First-principles data

ordered Hg0.75Zn0.25Te (Amm2), under 1 GPa pressure | GGA-PBEsol (remark: without LO-TO splitting) | highest phonon wavenumber at q = 0 (without LO–TO splitting): 170 cm^-1
InAuZr (F-43m), (100) face, top layer a half layer of Au, then ZrIn, from the bulk band edges | HSE06 hybrid DFT | VBM depth below vacuum: 4.67 eV